Calculated properties

| compound | symmetry | system | method | electronic heat capacity coefficient γ [mJ/(mol K²)] |
|---|---|---|---|---|
| Co5Cu3 | R-3m | +1.5% biaxial strain in the (0001) plane | PBEsol+DMFT | 182.56 |
| Fe$_2$Zr$_2$Ta$_3$ | C2/m | - | PBEsol+DMFT | 15.057 |
| FeCdGa5 | Ama2 | - | PBEsol+DMFT | 7.917 |
| CrCo2 | Cmcm | (001) surface, 9.8 Å film | PBEsol+DMFT | 27.459 |
| AlGaCuNi | F-43m | - | PBEsol+DMFT | 2.240 |
| Zr2CoGe | P21/m | - | PBEsol+DMFT | 11.352 |
| Ru$_2$MgCa$_2$ | Immm | - | PBEsol+DMFT | 4.595 |
| Ni$_3$Rh$_2$ | - | (001) surface slab, about 13 Å thick ({110} on the underlying cubic axes), with Cu for the outermost Ni | PBEsol+DMFT | 32.405 |
| WTiGe | P4/nmm | - | PBEsol+DMFT | 6.135 |
| Ru$_2$FeTa | P4/mmm | - | PBEsol+DMFT | 29.760 |
| V$_3$NbLu$_4$Si$_4$ | I-42m | - | PBEsol+DMFT | 45.52 |
| InCoSc$_2$ | P4/mmm | -0.5% biaxial strain in the (100) plane | PBEsol+DMFT | 13.012 |